Within r2SCAN+U, the thallium nickel cobalt oxide TlNiCo3O8 (C2/m, No. 12) is found to have a total magnetic moment per atom of 0.00 Bohr magnetons per atom.
the iron bismuth hafnium oxide FeBi2HfO6 (P21/c, No. 14) was studied in HSE06 hybrid DFT, where its total magnetic moment per atom equals 0.40 Bohr magnetons per atom.